Simulation summary

CoNiS2 (R-3m) by PBEsol -> mean density of states in a window of roughly ±0.2 eV centred on EF 0.795 states/eV per atom, Fermi-surface average of vF 2.178 10⁵ m/s, degree of spin polarisation around EF -38.65 %, Hill shear modulus 35.66 GPa, VRH Young's modulus 97.23 GPa, C11 129.9 GPa
NbTi2C2N (Immm), spin-orbit: if heavy by r2SCAN with the coupling to phonons -> Sommerfeld coefficient γ (r2SCAN, SOC-corrected where applicable) 6.13 mJ/(mol K²)
LiHP2O6 (C2/c) by r²SCAN -> average atomic basin volume of lithium from Bader analysis 3.2 Å³, average atomic basin volume of hydrogen from Bader analysis 1.1 Å³, average atomic basin volume of phosphorus from Bader analysis 2.9 Å³, average atomic basin volume of oxygen from Bader analysis 17.2 Å³
Ti3CrS6 (P-31c) by r²SCAN -> shear modulus μ 54.4 GPa, E 128 GPa, Poisson ratio (ν) 0.17, mass per unit volume 3.64 g/cm3, bulk modulus 63.3 GPa, elastic anisotropy index Aᵁ 0.20
AuNi2Ba8 (C2/m) by r²SCAN -> electronic DOS at the Fermi energy 0.72 per eV per atom
Ga2InBa2Sb4 (C2/m) by r2SCAN+rVV10 -> total DOS at the Fermi energy calculated with SOC 0.19 per eV per atom
CaAsP2 (P-1), at 300 K by r²SCAN -> cubic anharmonic force as a percentage of the harmonic force at classical thermal displacements 18, four-phonon share of heat-carrying phonon scattering in per cent 6, tunnelling contribution as a percentage of thermal conductivity 2
hafnium indium carbide (R-3m) by r2SCAN+SOC (remark: doubtful: it includes the strain energy of another functional's geometry) -> E_form -0.82 eV atom⁻¹
β-aluminium telluride by r2SCAN+rVV10 -> E_form -0.53 eV atom⁻¹ [experimental value: Al2Te3 (phase not stated): formation enthalpy = -78 kcal/mol (298 K, combustion microbomb calorimetry)]
R-3m potassium bismuth sulfide (10-14) covered by P42/mnm ruthenium dioxide (100) by r2SCAN+rVV10 with HSE06 band edges (remark: this method failed a lab check: a barrier's change between two metals on one substrate) -> n-type SBH 0.806 eV, p-type SBH 0.886 eV
IrSbAs (P21/c) by r2SCAN shifted to the HSE06 gap -> zero-frequency electronic refractive index 4.45, optical dielectric constant 19.8, n at 589 nm 4.82, Δn(λ → ∞) 0.213, birefringence value (Δn) at λ = 589 nm 0.230, direct absorption onset at α = 1 μm⁻¹ 1.21 eV
double perovskite TaLa2NaO6, at 300 K by r²SCAN -> κph ∥ a 2.3 W/m·K, κL,b 2.1 W/m·K, LTC along the c-axis 1.9 W/m·K
Ir2GaBiS6 (P21/m), Ir-on-Ga antisite defect by r2SCAN with HSE06 band edges (remark: further charges may be stable) -> number of unpaired electrons in the +1 charge state 1, number of unpaired electrons in the 0 charge state 0.00, number of unpaired electrons in the -2 charge state 0.00, number of unpaired electrons in the -3 charge state 1, number of unpaired electrons in the -4 charge state 0.00
Sn2Mn2Y (I4/mmm) by HSE06 (remark: not the ground state) -> theoretical bandgap energy 0.00 eV
AlMnV6 (Pm-3) by r²SCAN -> L* (CIELAB colour) 83, color coordinate a* 1, b* coordinate in CIELAB colour space 6, C* 6
olivine-type Mg2SiS4 by r²SCAN -> rms atomic displacement of magnesium per Cartesian direction at 0 K 0.061 angstrom, rms atomic displacement of silicon per Cartesian direction at 0 K 0.048 angstrom, rms atomic displacement of sulfur per Cartesian direction at 0 K 0.052 angstrom